First-principles data

Compound, Symmetry, Functional, Plasma frequency [eV], Rms Fermi velocity [×10⁵ m/s], Resistivity times mean free path [×10⁻¹⁶ Ω m²], Lowest plasma frequency [eV], Highest plasma frequency [eV], Resistivity times mean free path along best axis [×10⁻¹⁶ Ω m²]
V6Fe7, R-3m, r2SCAN, 2.30, 1.74, 17.7, 2.16, 2.37, 17.1